DFT results

At the r2SCAN level, YScPt2 (P4/mmm) shows a calculated Eg of 0.00 eV.

At the r2SCAN level, Ir₂In₉ (P2₁/c, No. 14) shows a calculated Eg of 0.00 eV.

According to OFR2, AgCuAl₂ (R3m, No. 160) has a calculated Eg of 0.00 eV.

According to DD-r2SCANH, C18H14N2O2Te2 (P21/c) has a calculated Eg of 3.04 eV.

According to r2SCAN, Ba₆IrCu₂ (Pnnm, No. 58) has a calculated Eg of 0.00 eV.

At the HSE06 level, Cs₂HgTe (Fm3̄m, No. 225) shows a calculated Eg of 2.44 eV.

According to HSE06, SrSnB2S6 (R-3) has a calculated Eg of 2.03 eV.

At the r2SCAN+rVV10 level, YInPo2 (R-3m) shows a calculated Eg of 0.00 eV.

According to r2SCAN, BaNi₃P₇ (R3m, No. 160) (spin polarisation off) has a calculated Eg of 0.00 eV.

At the HSE06 level, Co2PdS4 (Fd-3m) shows a calculated Eg of 0.00 eV.

At the PBEsol level, AgPdNiGa (Pmmm) (remark: doubtful: it relaxed to a cell whose proportions differ from the given one's by over 8%) shows a calculated Eg of 0.00 eV.

At the evGW0@r2SCAN level, AgInSTe (I2₁2₁2₁, No. 24) shows a calculated Eg of 1.16 eV.